First-principles data

[r²SCAN] RuNbO4 (space group I41md): total magnetic moment per formula unit = 1.00 μB
[GGA-PBEsol] CoTe (space group P63/mmc): total spin moment = 0.00 μB/formula unit
[r²SCAN] CrMnAs (space group P4/nmm): net moment per formula unit = 0.00 μB
[r²SCAN] GdRhBiH2 (space group P63/mmc): magnetic moment = 0.00 μB/formula unit
[r²SCAN] Sr2PdAmO6 (space group P21/c): net magnetic moment = 5.0 μB/formula unit
[HSE12s] Mg6Co2Ag (space group P-3m1) (remark: another spin order may be lower): total spin moment per formula unit = 3.66 μB
[r²SCAN] Cr3MnNi12 (space group P4/mmm): total magnetic moment per formula unit = 14.58 μB
[r²SCAN] LiFe6Sn2Ge4 (space group P6/mmm): total spin moment per formula unit = 0.00 μB
[r²SCAN] Hf2TiSi4SbSe (space group Amm2): magnetic moment = 0.00 μB per formula unit
[GGA-PBEsol] PtNi2 (space group C2/m): magnetic moment = 1.80 μB per formula unit
[r²SCAN+rVV10] Ac2MgSb4 (space group I-4m2): net magnetic moment = 0.00 μB/formula unit
[r²SCAN+rVV10] Ag24RuP7Te32 (space group P1): total magnetic moment per formula unit = 3.00 μB
[SOGGA] Cr7Ga (space group I4/mmm) (remark: doubtful; another spin order may be lower): total magnetic moment = 2.38 μB per formula unit
[BEEF-vdW] Ba2MoZnN (space group P4/mmm) (remark: another spin order may be lower): total spin moment per formula unit = 1.69 μB
[r²SCAN] KCuAu2S2 (space group C2/m): total magnetic moment per formula unit = 0.00 μB
[r²SCAN] PrIr2P2 (space group P4/nmm) (remark: 4f moments left out): net magnetic moment = 0.00 μB per formula unit
[r²SCAN] Ti9In3C2 (space group P-3m1): net magnetic moment = 6.42 μB per formula unit
[r²SCAN+rVV10] MnSb2S4 (space group R-3m): net magnetic moment = 0.00 μB per formula unit
[r²SCAN] La4Zn2S (space group C2/m): net magnetic moment = 0.00 μB per formula unit
[r²SCAN] Ba2LaCu4O8 (space group Cmmm): magnetic moment per formula unit = 0.00 μB
[r²SCAN] K2SrTaO4F (space group Cmcm): net moment = 0.00 μB/formula unit
[r²SCAN+U] MgNi(BO3)2 (space group R-3): magnetic moment = 0.00 μB per formula unit
[r²SCAN] CaAu2Si2 (space group I4/mmm): total spin moment per formula unit = 0.00 μB
[r²SCAN] ScW4C5 (space group P63/mmc): total magnetic moment = 0.00 μB per formula unit